InCuGeSe₄ (I4̄)
functional: r²SCAN+rVV10 with HSE06 band edges
p-type pinning level above the valence band edge: 0.22 eV
n-type doping limit below the CBM: 0.70 eV

P-phase MoCu₂S₄
functional: r²SCAN+rVV10 with HSE06 band edges
remark: only lower bounds
p-type pinning level above the valence band edge: -0.02 eV
n-type doping limit below the CBM: -0.42 eV

GaAl7O12 (R-3)
functional: r²SCAN with HSE06 band edges
p-type pinning level above the valence band edge: 1.00 eV

BaSn₂O₄H₂ (P2₁/m)
functional: r²SCAN+rVV10 with HSE06 band edges
p-type pinning level above the valence band edge: 0.48 eV

BaLa2ZnS5 (I4/mcm)
functional: r²SCAN with HSE06 band edges
p-type pinning level above the valence band edge: 0.37 eV
n-type doping limit below the CBM: -0.05 eV